| formula | symmetry | theory | remark | result |
|---|---|---|---|---|
| LaMnSe3 | P21/c | r²SCAN+rVV10 | - | elastic constant (C46) -8.5 GPa |
| NbTa2Mo | Fm-3m | r²SCAN | doubtful: two programs disagree under PBEsol | electron-phonon coupling constant λ 0.740 |